| crystal | symmetry | case | method | remark | emission width at 300 K (electron capture at charge 0) [eV] |
|---|---|---|---|---|---|
| Mg3V2O8 | R-3m | Li on Mg's site | r2SCAN with HSE06 band edges | further charges may be stable | 0.66 |